Computed values

| compound | symmetry | case | functional | remark | result | measured |
|---|---|---|---|---|---|---|
| C6H8N2O2 | P21/c | - | r²SCAN+rVV10 | - | shear modulus 7.4 GPa; Young's modulus 19.3 GPa; Poisson ratio 0.31; density 1.56 g/cm³; hydrostatic bulk modulus 15.6 GPa; universal anisotropy index 13 | - |
| V₂B₃ (vanadium boride) | Cmcm, No. 63 | spin-orbit: if heavy | phonons alone in r²SCAN, at 300 K | - | phonon-limited resistivity at 300 K in r2SCAN, with any correction for spin-orbit coupling 12.99 μΩ cm; mean free path of electrons at 300 K in r2SCAN, with any correction for spin-orbit coupling 8.6 nm | - |
| P4/mmm FePt(001) on I41/amd ThCl4(001) | - | - | r²SCAN+rVV10 | this method failed a lab check: work of separation | work of separation 0.85 J/m² | - |
| CaCr4C4 | I4/m | - | r²SCAN | - | magnetisation 0.36 T; spin polarisation at Fermi level 13 % | - |
| rutile TiO2 | P42/mnm | Ga on Ti's site next to interstitial H | r²SCAN | sensitive to the host's soft mode | binding energy (positive if they attract) (Ga_Ti(-1) + H_i(+1) → Ga_Ti–H_i(0)) 0.12 eV | - |
| tetragonal SrGa₄(112)/orthorhombic MgB₄(101) junction | - | - | r²SCAN+rVV10 | - | shortest distance across 2.16 Å; interface dipole 0.60 eV | - |
| Mg3Rh4Sn | P4/mmm | - | r²SCAN | - | plasma frequency 5.55 eV; rms Fermi velocity 7.42 ×10⁵ m/s; resistivity times mean free path 12.4 ×10⁻¹⁶ Ω m²; lowest plasma frequency 5.29 eV; highest plasma frequency 5.67 eV; resistivity times mean free path along best axis 11.8 ×10⁻¹⁶ Ω m² | - |
| Fe₂Co₃Ge (iron cobalt germanide) | P3̄m1, No. 164 | (0001) surface plane, terminated by a half layer of Ge over Co | r²SCAN | - | tensile surface stress averaged over directions 2.1 N/m | - |
| TiAu2 | I4/mmm | +2.4% uniaxial strain along [100] | MACE-MPA-0 (machine-learned potential) | - | lowest optical phonon at the zone centre (negative if imaginary) 108.0 cm⁻¹ | - |
| As2TeSe2 | C2/m | Te on As's site, site 4i at 0.12 0 0.43 | r²SCAN+rVV10 with HSE06 band edges | The perfect crystal gains by a distortion that a defect or a carrier set off in another calculation, so it is probably unstable at 0 K, and these numbers are for the undistorted form | zero phonon line (electron capture at charge 0) 0.55 eV; relaxation energy (electron capture at charge 0) 0.48 eV; mean phonon energy (electron capture at charge 0) 14 meV; lower bound on the Huang Rhys factor (electron capture at charge 0) 34.1; classical barrier to nonradiative capture (electron capture at charge 0) 0.00 eV | - |
| nitric acid monohydrate | Pna2₁, No. 33 | - | r²SCAN+rVV10 | - | shear modulus 9.9 GPa; Young's modulus 25.0 GPa; Poisson ratio 0.26; density 1.94 g/cm³; hydrostatic bulk modulus 16.9 GPa; universal anisotropy index 2.9 | density 1.764 g/cm³ (solid, 194 K) |
| Ag2MnSnS4 | I-4 | - | r²SCAN | - | largest atomic moment 4.17 μB; magnetisation 0.00 T; lead of parallel spins over the best other order -8 meV per magnetic atom | - |
| Sc-Pd-Zn compound Sc₂PdZn | P4/mmm, No. 123 | - | r²SCAN | - | states at the Fermi level per eV per atom of its element (Sc 3d) 0.79; states at the Fermi level per eV per atom of its element (Pd 4d) 0.17; states at the Fermi level per eV per atom of its element (Zn 3d) 0.016 | - |
| Dy2HgO4 | C2/m | - | HSE | 4f levels left out | calculated least direct gap 3.78 eV; calculated band gap with spin-orbit coupling 3.68 eV; calculated least direct gap with spin-orbit coupling 3.78 eV | - |
| FrAm(PO₄)₂ | C2/m, No. 12 | - | r²SCAN | - | sizes of spin moments (with spin-orbit coupling, Am) 3.94 μB; net spin moment (with spin-orbit coupling) 3.86 μB per formula unit | - |
| LaTiTaO₆ (lanthanum titanium tantalum oxide) | Pna2₁, No. 33 | - | r²SCAN | - | mean longitudinal polar phonon 76 meV | - |
| Al₃GaGe₄Se₄ | Pm, No. 6 | - | DD-RSH-CAM | - | calculated band gap 1.55 eV | - |
| Sc-Mg-Ir compound ScMg₃Ir₈ | P3m1, No. 156 | - | r²SCAN | - | interband ε2 (3 eV) 16; interband ε2 (5 eV) 7.9 | - |
| Ag₂Au₄Ga₃Al₃O₁₂ | C2/m, No. 12 | - | HSE | - | volume 11.6 Å³/atom | - |
| Fr₂AgCl₇ (francium silver chloride) | I4/mmm, No. 139 | - | r²SCAN+rVV10 | - | mean electron effective mass 0.58 m_e | - |
| Cs₂MnI₆ (cesium manganese iodide) | Fm3̄m, No. 225 | - | r²SCAN | - | mean spins with what they induce (Mn) 3.12 μB | - |
| Cu₂CdGeTe₂Se₂ | C2, No. 5 | - | r²SCAN+rVV10 | - | energy above hull 21 meV/atom; cohesive energy 3.30 eV/atom; density 5.93 g/cm³; formation energy with spin-orbit coupling -0.286 eV/atom | - |
| neodymium aluminum borate | R32, No. 155 | - | r²SCAN | - | volume 9.2 Å³/atom | - |
| Ba₂SbAsO₆ | Fm3̄m, No. 225 | - | MACE-MPA-0+D3(BJ) (machine-learned potential) | doubtful: the cell and its end members may not have kept one structure | energy of mixing from BaSbO3 and BaAsO3 in the R-3 structure 13.20 meV/atom | - |